## K₂BaOsO₄ [I4̄m2, tetragonal]
DFT-HSE06 results
theoretical band-gap energy: 1.59 eV

## LaPu₂O₆ [P3̄m1, trigonal]
DFT-r2SCAN results
ΔE_f: -3.48 eV/atom